| Formula | Space group | System | lab value | Functional | Remark | Result |
|---|---|---|---|---|---|---|
| HfBi2 | Pnnm, no. 58 | - | - | r2SCAN+rVV10, quasi-harmonic to first order, at constant pressure, with the electrons' part, if any | - | constant-pressure heat capacity C_p at 300 K computed with the r2SCAN functional 75.3 J/(mol K) |
| CuAg3Au4 | I4/mmm, no. 139 | - | - | r2SCAN | - | hull distance 23 meV atom⁻¹; atomization energy per atom 3.33 eV/atom; total DOS at the Fermi energy 0.26 per eV per atom; band value of the electronic specific heat coefficient 4.88 mJ/(mol K²); mass per unit volume 14.61 g/cc; DFT+SOC formation energy -0.055 eV/atom |
| MoAl5 | R-3c, no. 167 | - | MoAl5 (phase not stated): density = 3.981 g/cm³ (X-ray) | r2SCAN | - | hull distance 8 meV atom⁻¹; atomization energy per atom 4.19 eV/atom; total DOS at the Fermi energy 0.23 per eV per atom; band value of the electronic specific heat coefficient 3.24 mJ/(mol K²); mass per unit volume 4.22 g/cc |
| Zn2(TeO3)F2 | Pnma, no. 62 | - | - | r2SCAN | - | C_v(50 K) 31.2 J/(mol K); C_v(100 K) 83.2 J/(mol K); C_v(200 K) 139.2 J/(mol K); C_v(298 K) 164.0 J/(mol K); C_v(600 K) 188.8 J/(mol K); C_v(1000 K) 195.2 J/(mol K) |
| Y4Ga2O9 | P21/c, no. 14 | - | - | r2SCAN | - | lattice vibrational entropy at 50 K 16 J/(mol K); lattice vibrational entropy at 100 K 74 J/(mol K); lattice vibrational entropy at 200 K 200 J/(mol K); lattice vibrational entropy at 298 K 306 J/(mol K); lattice vibrational entropy at 600 K 532 J/(mol K); lattice vibrational entropy at 1000 K 716 J/(mol K) |
| AuCr2S4 | Fd-3m, no. 227 | - | - | r2SCAN | - | hull distance 58 meV atom⁻¹; atomization energy per atom 3.92 eV/atom; total DOS at the Fermi energy 0.36 per eV per atom; band value of the electronic specific heat coefficient 6.02 mJ/(mol K²); mass per unit volume 5.54 g/cc; DFT+SOC formation energy -0.749 eV/atom |
| Y2HfO5 | Pnma, no. 62 | - | - | r2SCAN | - | lattice vibrational entropy at 50 K 9.6 J/(mol K); lattice vibrational entropy at 100 K 39.2 J/(mol K); lattice vibrational entropy at 200 K 107.2 J/(mol K); lattice vibrational entropy at 298 K 164.0 J/(mol K); lattice vibrational entropy at 600 K 286.4 J/(mol K); lattice vibrational entropy at 1000 K 384.0 J/(mol K) |
| hcp iron (Fe) | - | - | Fe (α, Im-3m): standard entropy = 6.52 cal/(mol K) (298 K) | PBEsol, harmonic | relaxed again to a c axis 13% shorter than its try's | ratio of upper to lower edge frequency of the lowest phonon band gap (PBEsol, 1 if no gap) 1; phonon zero-point energy (ZPE) with the PBEsol functional 48.3 meV atom⁻¹; harmonic lattice entropy at 298 K from PBEsol phonons 21.6 J/(mol K) |
| gamma1-Cr5Al8 | I-43m | - | Cr5Al8 (γ, R3m): density = 4.22 g/cm³ (quenched from 1215 C, measured density) | r2SCAN | - | hull distance 61 meV atom⁻¹; atomization energy per atom 3.71 eV/atom; total DOS at the Fermi energy 0.34 per eV per atom; band value of the electronic specific heat coefficient 10.3 mJ/(mol K²); mass per unit volume 4.15 g/cc |
| full-Heusler Co2FeSn | - | - | - | r2SCAN | - | hull distance 59 meV atom⁻¹; atomization energy per atom 4.40 eV/atom; total DOS at the Fermi energy 0.14 per eV per atom; band value of the electronic specific heat coefficient 1.36 mJ/(mol K²); mass per unit volume 9.17 g/cc; DFT+SOC formation energy -0.050 eV/atom |
| YScW2N6 | C2/c | - | - | r2SCAN | - | lattice vibrational entropy at 50 K 14 J/(mol K); lattice vibrational entropy at 100 K 50 J/(mol K); lattice vibrational entropy at 200 K 128 J/(mol K); lattice vibrational entropy at 298 K 194 J/(mol K); lattice vibrational entropy at 600 K 338 J/(mol K); lattice vibrational entropy at 1000 K 457 J/(mol K) |
| PdSnSe2 | Pmn21, no. 31 | - | - | r2SCAN | - | hull distance 39 meV atom⁻¹; atomization energy per atom 3.52 eV/atom; total DOS at the Fermi energy 0.23 per eV per atom; band value of the electronic specific heat coefficient 2.20 mJ/(mol K²); mass per unit volume 7.21 g/cc; DFT+SOC formation energy -0.408 eV/atom |
| La4Ir2Sn | Cmcm, no. 63 | - | - | r2SCAN | - | hull distance 43 meV atom⁻¹; atomization energy per atom 5.54 eV/atom; total DOS at the Fermi energy 0.75 per eV per atom; band value of the electronic specific heat coefficient 12.39 mJ/(mol K²); mass per unit volume 8.22 g/cc; DFT+SOC formation energy -0.766 eV/atom |
| Ti4MoMn5 | P4/mmm, no. 123 | - | - | r2SCAN | - | atomization energy per atom 4.12 eV/atom; total DOS at the Fermi energy 0.58 per eV per atom; band value of the electronic specific heat coefficient 13.7 mJ/(mol K²); mass per unit volume 6.99 g/cc |
| Y4CoZn | C2/c, no. 15 | - | - | r2SCAN | - | hull distance 52 meV atom⁻¹; atomization energy per atom 3.90 eV/atom; total DOS at the Fermi energy 0.72 per eV per atom; band value of the electronic specific heat coefficient 10.20 mJ/(mol K²); mass per unit volume 5.16 g/cc |
| Sr6MgZn5 | Cmmm, no. 65 | - | - | r2SCAN | - | hull distance 49 meV atom⁻¹; atomization energy per atom 1.78 eV/atom; total DOS at the Fermi energy 0.70 per eV per atom; band value of the electronic specific heat coefficient 19.9 mJ/(mol K²); mass per unit volume 3.99 g/cc |
| YNi3Ga4 | P4/mmm, no. 123 | - | - | r2SCAN | - | hull distance 96 meV atom⁻¹; atomization energy per atom 4.14 eV/atom; total DOS at the Fermi energy 0.55 per eV per atom; band value of the electronic specific heat coefficient 10.40 mJ/(mol K²); mass per unit volume 7.26 g/cc |
| V2TaSn | Cmcm, no. 63 | - | - | PBEsol+DMFT | - | electronic specific heat coefficient 11.300 mJ/(mol K²) |
| PdNi5Te6Se2 | R3m, no. 160 | at p = 1 GPa | - | PBEsol+DMFT | - | electronic specific heat coefficient 29.83 mJ/(mol K²) |
| wurtsalt ZnZrN2 | P3m1 | - | - | harmonic phonons in HSE06 (as a correction to r2SCAN's) | - | lattice vibrational entropy at 298 K from HSE06 harmonic phonons 81.2 J/(mol K); C_V (298 K, harmonic, HSE06) 77.2 J/(mol K); upper-to-lower edge frequency ratio of the lowest phonon band gap (HSE06, 1 if no gap) 1.12; ω_max(Γ) (HSE06, no LO-TO splitting) 696 cm^-1; wavenumber of the largest imaginary mode at the HSE06 level (written as negative, 0 if absent) 0 cm^-1; minimum Γ-point optical mode frequency with the HSE06 hybrid functional (imaginary modes negative) 103 cm^-1 |
| LiBaAl3N4 | P42/m, no. 84 | - | - | a learned potential, harmonic, on a structure that the potential relaxed and DFT didn't | - | first phononic band gap edge ratio from a machine-learned interatomic potential (upper/lower, 1 when there is no gap) 1; zero-point vibrational energy (ZPVE) from a machine-learning interatomic potential 81.0 meV atom⁻¹; MLIP vibrational entropy S_vib at 298 K 133.2 J/(mol K) |
| BaSrAs4 | Pm, no. 6 | - | - | r2SCAN+rVV10 | - | C_v(50 K) 63.0 J/(mol K); C_v(100 K) 112.2 J/(mol K); C_v(200 K) 138.0 J/(mol K); C_v(298 K) 144.0 J/(mol K); C_v(600 K) 148.2 J/(mol K); C_v(1000 K) 149.4 J/(mol K) |
| Pd2Al | Pnma, no. 62 | - | - | r2SCAN | - | C_v(50 K) 20.4 J/(mol K); C_v(100 K) 45.3 J/(mol K); C_v(200 K) 64.2 J/(mol K); C_v(298 K) 69.6 J/(mol K); C_v(600 K) 73.5 J/(mol K); C_v(1000 K) 74.4 J/(mol K) |
| Zn4PF5 | P2, no. 3 | - | - | PET-MAD, harmonic, on a structure that the potential relaxed and DFT didn't | - | first phononic band gap edge ratio from a machine-learned interatomic potential (upper/lower, 1 when there is no gap) 1; zero-point vibrational energy (ZPVE) from a machine-learning interatomic potential 44.4 meV atom⁻¹; MLIP vibrational entropy S_vib at 298 K 270 J/(mol K) |